Compound, Symmetry, Method, Volume correction ΔV/V from AFQMC [%]
zircon-type YAsO4, I41/amd, AFQMC on the volume (against r2SCAN), -0.5